CoCuPd (P4/nmm) was studied in DFT (r2SCAN), where its V/N equals 12.6 Å³ per atom.